Simulation summary

PET-MAD-S 1.6 (machine-learned potential) gives Ag$_{4}$CuCd (C2/m, #12) a mean atomic volume of 16.8 Å³/atom.

r2SCAN meta-GGA predicts that SrNbO2N (P4mm) has a mean atomic volume of 14.0 Å³/atom.

SOGGA gives Pb$_{2}$Pt (Fm$\bar{3}$m, #225) a mean atomic volume of 24.8 Å³/atom.

OFR2 predicts that Heusler TiRu2Al (Fm-3m) has a mean atomic volume of 13.7 Å³/atom.